Calculated properties

RbKO6 (space group C2/m) by MACE-MPA-0 (machine-learned potential) (remark: doubtful: it relaxed to a cell whose proportions differ from the given one's by over 8%) -> unit-cell volume 302.3 Å³, number of formula units Z 2